compound & space group & method & E_above_hull [meV per atom] & crystal binding energy relative to isolated atoms [eV atom⁻¹] & DOS(E_F) [per eV per atom] & γ_bare [mJ/(mol K²)] & mass per unit volume [g cm⁻³] & formation energy E_f calculated with spin–orbit coupling (SOC) [eV atom⁻¹] \\
\hline
Sc6AuSb2 & P-62m, No. 189 & r2SCAN & 35 & 4.43 & 0.63 & 13.41 & 5.70 & -0.817 \\